DFT results

Ca-Au-Bi compound Ca₄AuBi (P2₁/m, #11); DFT-r2SCAN; reflectance (450 nm): 42 %; reflectance (550 nm): 39 %; reflectance (633 nm): 45 %; reflectance (650 nm): 45 %
Mg2Hg3S5 (I-4m2); the study of doping limits (r2SCAN+rVV10, against HSE06's band edges); n-type doping limit below the conduction-band bottom: -0.35 eV; p-type doping limit above the valence-band top: 0.34 eV; higher doping limit: 0.34 eV
LuMoO₄ (lutetium molybdenum oxide) (I4₁/amd, #141); DFT-HSE06 (remark: doubtful); theoretical band gap: 1.28 eV
brackebuschite (Pb₂MnV₂O₈(OH)); r2SCAN+U; bulk over shear modulus: 2.28; longitudinal sound speed: 4.27 km/s; transverse sound speed: 2.25 km/s; mean sound speed: 2.51 km/s; Debye temperature: 318 K; minimum lattice thermal conductivity: 0.88 W/(m K)
Bi₂CoPdO₆ (bismuth cobalt palladium oxide) (P2₁/c, #14); r2SCAN+U and HSE06; highest polar longitudinal frequency: 601 cm-1
Mg₃Au₂Ge (magnesium gold germanide) (P4/mmm, #123); DFT-r2SCAN; permittivity at 633 nm (ε1): -29; permittivity at 633 nm (ε2): 9.2
Ca₂Ni₃O₈ (calcium nickel oxide) (C2/m, #12); r2SCAN+U with spin–orbit coupling (remark: The undoped crystal's own electrons and holes change the coefficient by 10 μV/K or more up to 10¹⁹ per cm³ at 900 K, and the second set's often at heavier doping and lower temperature too. Those values hang on the gap, and on giving electrons and holes the same relaxation time. HSE06 gives these bands a gap of 2.47 eV); undoped carriers of each sign (600 K): 1.4e+16 per cm³; undoped carriers of each sign (900 K): 1.1e+18 per cm³
o-LiMnO₂; r2SCAN+U and HSE06; electronic permittivity: 4.33; ionic permittivity: 23.0; refractive index: 2.08; birefringence: 0.380; reflectance below the gap: 0.123; electronic polarisability: 4.62 Å³ per formula unit